* Sr₂Y₂O₅ (P2₁/m): DFT (r2SCAN) unit cell volume (Z = 8) 1098 Å³
* Ti₂FeIr₂PdZnGa (I2₁2₁2₁): SevenNet-l3i5 (machine-learned potential) (remark: doubtful: it relaxed to a cell whose proportions differ from the given one's by over 8%) conventional cell volume 453.8 Å³, number of atoms in the cell 32
* Li2O (Pn-3m): PBE+D3(BJ) unit cell volume 69.58 Å³, number of formula units Z 2
* NaAlSe₂ (I4/mcm): hybrid DFT (HSE06) unit cell volume (16 atoms) 370.2 Å³